{"compound": "Li2PdO2", "space_group": "Immm", "system": "-1.5% uniaxial strain along [010]", "method": "LAK", "mean electron mass [m_e]": 0.95}
{"compound": "trigonal BaZn2N2", "space_group": "No. 164", "system": "temperature: 300", "method": "Boltzmann equation in r2SCAN", "mean lattice thermal conductivity in r2SCAN at 300 K [W/(m K)]": 3.78, "lattice thermal conductivity in its worst direction at 300 K by the Boltzmann equation in r2SCAN [W/(m K)]": 3.74, "ratio of the best direction's lattice thermal conductivity to the worst's at 300 K by the Boltzmann equation in r2SCAN": 1.03, "mean width of the phonons, as a share of their frequency, in r2SCAN at 300 K [%]": 5.0, "share of the lattice thermal conductivity that is tunnelling between modes at 300 K by the Boltzmann equation in r2SCAN [%]": 6}
{"compound": "tetragonal Cs2PbBrF5", "space_group": "No. 107", "method": "r2SCAN+rVV10", "volume [Å³/atom]": 22.7}
{"compound": "SnGe3Se2Te2", "space_group": "Cm", "system": "(010) surface, 6.2 Å film", "method": "GGA-PBEsol", "surface electron affinity [eV]": 4.18}
{"compound": "hexagonal LiBaAs", "space_group": "No. 187", "method": "LDA (VWN)", "computed smallest direct gap [eV]": 0.495}
{"compound": "orthorhombic TlScO2", "space_group": "No. 59", "method": "r2SCAN meta-GGA", "electronic permittivity": 9.29, "lowest optical vibration [cm⁻¹]": -38, "highest vibration at Γ, with the longitudinal shift [cm⁻¹]": 607, "largest principal refractive index": 3.88, "largest principal Born charge of Sc [e]": 4.25}
{"compound": "monoclinic TaNbN2", "space_group": "No. 6", "system": "neutral Ta vacancy defect (Vac_Ta) (site 3 of 3), 24-atom host supercell", "method": "GGA-PBE", "mean outward shift of the defect site's first shell of neighbours [Å]": 0.112, "largest shift of a host atom [Å]": 0.165}
{"compound": "monoclinic CaCu2As2", "space_group": "No. 12", "method": "r2SCAN meta-GGA", "energy of formation [eV/atom]": -0.57}